Formula & Symmetry & Method & Remark & Result \\
\hline
w-BN & - & optB88-vdW & - & cell volume 24.15 Å³; number of atoms in the cell 4 \\
Sn3Ge4Si3 & R3m & PET-OMat-S (machine-learned potential) & - & cell volume (hexagonal axes, 30 atoms) 791.2 Å³; volume per atom 26.37 Å³ \\
Sr2SiGeO6 & Fm-3m & MACE-MPA-0 (machine-learned potential) & - & cell volume 428.9 Å³; number of formula units Z 4 \\
RbNa2Au3BiSb & R3m & LDA & - & cell volume (hexagonal axes) 601.8 Å³; number of atoms in the cell 24 \\
xenotime YPO4 & I41/amd & RPBE & - & cell volume (Z = 4) 303.8 Å³; volume per atom 12.66 Å³ \\
intermetallic Y2CoGa2 & C2/m & r²SCAN & - & cell volume (20 atoms) 412.8 Å³ \\
intermetallic Ti2Ag & Fmmm & EAM (force field) & - & cell volume 214.9 Å³; number of atoms in the cell 12; volume per atom 17.90 Å³ \\
BaZr2Si8N14 & P3m1 & r²SCAN & - & cell volume (Z = 1) 292.0 Å³; volume per atom 11.68 Å³ \\
intermetallic Ni5AgCu4Sn2 & Cm & HSE06 & - & cell volume (Z = 2) 314.4 Å³ \\
CuPt-ordered Ga2AsSb & - & PBE & - & cell volume (hexagonal axes) 323.6 Å³; number of formula units Z 3; volume per atom 26.96 Å³ \\
intermetallic HfTiNbMn3 & I4/mmm & r²SCAN & doubtful & cell volume 354.7 Å³; number of formula units Z 4; volume per atom 14.78 Å³ \\
indium vanadium iodide InVI3 & P6_3/mmc & r2SCAN+rVV10 & - & cell volume 350.3 Å³; number of formula units Z 2 \\